Simulation summary

According to HSE06, BaTa2O3(PO4)2 (R-3c) (temperature: 300) has a HSE06 BTE lattice thermal conductivity κ_L in the best-conducting direction at 300 K of 1.41 W/m-K, an orientation-averaged phonon thermal conductivity at 300 K excluding phonon-isotope scattering (BTE with the HSE06 hybrid functional) of 1.25 W/m-K, a relative weight of the four-phonon channel in the scattering of phonons that carry heat, from HSE06-based Boltzmann transport at 300 K of 24.0 %, a HSE06 BTE mean free path Λ_50 at 50% thermal conductivity accumulation at 300 K of 2.2 nm, a BTE-calculated a-axis lattice thermal conductivity κ_L at T = 300 K at the HSE06 level of 1.41 W/m-K and a lattice thermal conductivity along the b axis at 300 K from the Boltzmann transport equation with HSE06 of 1.41 W/m-K. At the HSE06 level, O₈V₂Zn₃ (Cmce, #64) (temperature: 300) shows a HSE06 BTE lattice thermal conductivity κ_L in the best-conducting direction at 300 K of 2.82 W/m-K, an orientation-averaged phonon thermal conductivity at 300 K excluding phonon-isotope scattering (BTE with the HSE06 hybrid functional) of 2.42 W/m-K, a relative weight of the four-phonon channel in the scattering of phonons that carry heat, from HSE06-based Boltzmann transport at 300 K of 11.7 %, a HSE06 BTE mean free path Λ_50 at 50% thermal conductivity accumulation at 300 K of 19.5 nm, a BTE-calculated a-axis lattice thermal conductivity κ_L at T = 300 K at the HSE06 level of 2.07 W/m-K and a lattice thermal conductivity along the b axis at 300 K from the Boltzmann transport equation with HSE06 of 2.34 W/m-K.